Simulation summary

Q: What does r²SCAN+U give for NiTiTeO6 (No. 102)?
A: The unit cell volume is 193.5 Å³, the number of atoms in the cell is 18 and the volume per atom is 10.75 Å³.

Task: estimate the PET-OMat-S (machine-learned potential) result for SiGe3 (No. 115).
Answer: unit cell volume 91.48 Å³, number of atoms in the cell 4 and volume per atom 22.87 Å³

Task: estimate the DFT (r2SCAN) result for Hf3SnC (No. 63).
Answer: unit cell volume (20 atoms) 363.6 Å³ and volume per atom 18.18 Å³

Q: What does PBE+D3 give for 3R beta-CuCNS (No. 160)?
A: The unit cell volume (hexagonal axes) is 203.7 Å³ and the number of atoms in the cell is 12.

Q: What does CHGNet 0.3.0 (machine-learned potential) give for SrAl2TiO6 (No. 123)?
A: The unit cell volume is 101.1 Å³, the number of formula units Z is 1 and the volume per atom is 10.11 Å³.

Q: What does r²SCAN+rVV10 give for Cs3In6Sb2As4 (No. 71)?
A: The unit cell volume (Z = 2) is 988.5 Å³.

Q: What does CHGNet 0.3.0 (machine-learned potential) give for cubic SrTiO3 (Pm-3m)?
A: The unit cell volume (5 atoms) is 61.35 Å³.

Q: What does DFT (r2SCAN) give for AgGaAl6 (No. 166)?
A: The unit cell volume (hexagonal axes) is 389.3 Å³ and the number of atoms in the cell is 24.

Q: What does r²SCAN+rVV10 give for Te2O5 (No. 4)?
A: The unit cell volume is 193.2 Å³, the number of atoms in the cell is 14 and the volume per atom is 13.80 Å³.

Task: estimate the MACE-MPA-0 (machine-learned potential) result for YTaSe4 (No. 15).
Answer: unit cell volume (Z = 4) 606.4 Å³ and volume per atom 25.27 Å³

Q: What does DFT (r2SCAN) give for InBSb2 (No. 160)?
A: The unit cell volume (hexagonal axes, Z = 6) is 601.1 Å³.

Q: What does DFT (PBEsol) give for Ti2MoAlC2 (No. 186)?
A: The unit cell volume is 145.6 Å³, the number of atoms in the cell is 12 and the volume per atom is 12.13 Å³.

Task: estimate the hybrid DFT (HSE06) result for Na2BaSrB2O6 (Cm).
Answer: unit cell volume 311.8 Å³ and number of formula units Z 2

Task: estimate the PET-MAD-S 1.6+D3(BJ) (machine-learned potential) result for KO (Cmce).
Answer: unit cell volume (16 atoms) 293.0 Å³

Q: What does RPBE give for ZnTe (P63mc)?
A: The unit cell volume is 244.6 Å³ and the number of atoms in the cell is 8.

Q: What does BEEF-vdW give for Zr4Cu3In (No. 123)?
A: The unit cell volume (Z = 1) is 150.8 Å³.

Q: What does DFT (r2SCAN) give for NbCu2Hg6 (No. 71)?
A: The unit cell volume is 349.2 Å³, the number of atoms in the cell is 18 and the volume per atom is 19.40 Å³.

Q: What does r²SCANh give for Mg2Ti3O8 (P31c)?
A: The unit cell volume (Z = 2) is 282.6 Å³.

Q: What does DFT (r2SCAN) give for K2Be(CO3)2 (C2)?
A: The unit cell volume is 306.9 Å³ and the number of formula units Z is 2.

Q: What does PET-OMat-S (machine-learned potential) give for Y4HfC3N2 (No. 8)?
A: The unit cell volume (20 atoms) is 297.8 Å³.

Q: What does DFT (r2SCAN) give for FeCo4Ni2 (R3m)?
A: The unit cell volume (hexagonal axes, Z = 3) is 227.8 Å³.

Q: What does r²SCAN+U give for BiMnO3 (No. 14)?
A: The unit cell volume (20 atoms) is 243.4 Å³.

Task: estimate the DFT (r2SCAN) result for CuCrTiS4 (No. 62).
Answer: unit cell volume 485.0 Å³ and number of atoms in the cell 28

Task: estimate the optB88-vdW result for WSSe (R3m).
Answer: unit cell volume (hexagonal axes, 9 atoms) 178.6 Å³ and volume per atom 19.84 Å³